CuMo₃ (Pm3̄n, no. 223) was studied in PET-OMAD-S (machine-learned potential), where its unit cell volume (8 atoms) equals 114.5 Å³.
Within DFT (PBEsol), NiPt₂Ta (I4̄m2, no. 119) is found to have a volume of the unit cell of 114.7 Å³, a number of formula units Z of 2 and a volume per atom of 14.33 Å³.
ordered Ba₀.₇₅Ca₀.₂₅H₂ (Pm3̄m, no. 221) was studied in DFT (PBE), where its unit cell volume (12 atoms) equals 229.0 Å³.
Ag₂IrSc₃ (Cmmm, no. 65) was studied in DFT (r2SCAN), where its volume of the unit cell (Z = 4) equals 449.5 Å³ and its volume per atom equals 18.73 Å³.
CoWP (Pnma) was studied in PET-OMat-S (machine-learned potential), where its volume of the unit cell (12 atoms) equals 146.7 Å³.
W₆AlTa (P4/mmm, no. 123) was studied in MACE-MPA-0 (machine-learned potential), where its volume of the conventional unit cell (Z = 1) equals 128.9 Å³ and its volume per atom equals 16.11 Å³.
Within r2SCAN+rVV10, Bi₄PaHoSr₂ (P2/m, no. 10) is found to have a unit cell volume (Z = 1) of 276.4 Å³.
Within DFT (r2SCAN), InRhTm₄ (F4̄3m, no. 216) is found to have a unit cell volume (96 atoms) of 2402 Å³.
Within vdW-DF-cx, RhAuCu4 (F-43m) is found to have a volume of the unit cell of 306.5 Å³ and a number of formula units Z of 4.
Within DFT (r2SCAN), ZnSr₂Si (P2₁/m, no. 11) is found to have a unit cell volume of 236.1 Å³ and a number of formula units Z of 2.
Within MACE-MPA-0 (machine-learned potential), RhCo₃TiMg₃ (I2₁2₁2₁, no. 24) is found to have a cell volume (32 atoms) of 449.0 Å³.
Ni₆Fe₃Mn (P2₁/m, no. 11) was studied in DFT (PBEsol), where its unit cell volume equals 216.9 Å³ and its number of atoms in the cell equals 20.
Au₃Ta (P6̄m2, no. 187) was studied in BEEF-vdW, where its volume of the unit cell equals 73.89 Å³ and its number of atoms in the cell equals 4.
Within r2SCAN+U, BaFe2O4 (Pc) is found to have a unit cell volume (Z = 2) of 246.3 Å³.
Within r2SCAN+U, YCu3O6 (I41/a) is found to have a cell volume V of 901.6 Å³ and a number of formula units Z of 8.
SrGeS2 (Pm) was studied in DFT (PBEsol), where its unit-cell volume (Z = 1) equals 89.84 Å³.